Compound	Symmetry	Method	Result
tetragonal GeO4Si	I-4, No. 82	DFT-HSE06	unit-cell volume 189.9 Å³; number of formula units Z 2
orthorhombic AlAsGaN	Pmc21, No. 26	DFT-PBEsol	unit-cell volume (Z = 2) 128.1 Å³
tetragonal Ag3Ni	P4/mmm, No. 123	EAM (force field)	unit-cell volume 63.53 Å³; number of atoms in the cell 4
Sc2Sn7	Pmmn	DFT-r2SCAN	unit-cell volume 453.1 Å³; number of atoms in the cell 18; volume per atom 25.17 Å³
trigonal Al3La2LuO9	P3m1, No. 156	DFT-r2SCAN	unit-cell volume 180.4 Å³; number of atoms in the cell 15
BaSrPI	P21/m	DFT-r2SCAN	unit-cell volume 301.8 Å³; number of atoms in the cell 8; volume per atom 37.73 Å³
Ge3Sn4	P-3m1	DFT-r2SCAN	unit-cell volume (7 atoms) 173.2 Å³
LiTiRuP	F-43m	DFT-r2SCAN	unit-cell volume 202.2 Å³; number of atoms in the cell 16
monoclinic In2O4Sr	C2/m, No. 12	r2SCAN+D3(BJ)	unit-cell volume (Z = 2) 191.9 Å³; volume per atom 13.71 Å³
trigonal CuRhS2	P3m1, No. 156	DFT-r2SCAN	unit-cell volume (Z = 1) 64.68 Å³
cubic Ag2CdY	Fm-3m, No. 225	DFT (LDA)	unit-cell volume 309.8 Å³; number of formula units Z 4; volume per atom 19.36 Å³
monoclinic In2N4ScY	Cm, No. 8	DFT-r2SCAN	unit-cell volume (16 atoms) 206.2 Å³; volume per atom 12.89 Å³